Calculated properties

We ran HSE06 hybrid DFT on Sc4C3 (space group I-43d) and found that its volume of the unit cell is 372.4 Å³ and its number of formula units Z is 4.

We ran r2SCAN meta-GGA on tetragonal CaNi4Si6 (space group I-42m) and found that its unit cell volume is 308.7 Å³ and its number of atoms in the cell is 22.

When vacancy-ordered double perovskite Rb2ZrCl6 (space group Fm-3m) is calculated with PET-OMAD-S+D3(BJ) (machine-learned potential), the unit cell volume is 953.3 Å³, the number of formula units Z is 4 and the volume per atom is 26.48 Å³.

When CsKClI (space group R3m) is calculated with DFT-LDA, the unit cell volume (hexagonal axes) is 460.7 Å³ and the number of formula units Z is 3.

When rhombohedral Li4Dy3HoTe8 (space group R-3m) is calculated with r2SCAN+rVV10, the cell volume V (hexagonal axes, 48 atoms) is 1354 Å³.

We ran DFT (PBEsol) on cubic MgPd2Cd (space group Fm-3m) and found that its unit-cell volume (16 atoms) is 257.2 Å³ and its volume per atom is 16.08 Å³.

We ran r2SCAN meta-GGA on monoclinic TeSe3O8 (space group C2) and found that its unit cell volume is 348.5 Å³, its number of atoms in the cell is 24 and its volume per atom is 14.52 Å³.

When α-Ti3SiC2 is calculated with DFT (PBEsol), the volume of the conventional unit cell (Z = 2) is 140.9 Å³ and the volume per atom is 11.74 Å³.

We ran WC on tetragonal Ba2CoNiO5 (space group P4/mmm) and found that its cell volume is 117.6 Å³, its number of formula units Z is 1 and its volume per atom is 13.07 Å³.

When orthorhombic Si6C5Ge (space group Pmm2) is calculated with MACE-MPA-0 (machine-learned potential), the conventional cell volume is 142.1 Å³ and the number of atoms in the cell is 12.

When hexagonal perovskite Ba5Ta4O15 is calculated with BEEF-vdW, the unit cell volume (Z = 1) is 356.6 Å³.

We ran MACE-MPA-0 (machine-learned potential) on SrPbTiSnO6 (space group P42/mmc) and found that its unit cell volume (20 atoms) is 262.3 Å³.